DFT results

[HSE06] NaIO2F2 [Cmcm]: electronic dielectric constant = 2.52, refractive index n = 1.59, birefringence = 0.253, electronic zero-frequency reflectivity R(0) = 0.051, high-frequency polarizability α_∞ = 7.48 Å³ per formula unit
[r2SCAN+rVV10] hexagonal Sc3AsTe3 [#176] (remark: metallic, and in good metals electrons carry most of the heat): bulk/shear modulus ratio = 1.48, longitudinal speed of sound = 4.02 km s⁻¹, transverse wave speed c_T = 2.40 km s⁻¹, average acoustic velocity = 2.65 km s⁻¹, Debye temperature = 253 K, κ_L,min = 0.51 W/mK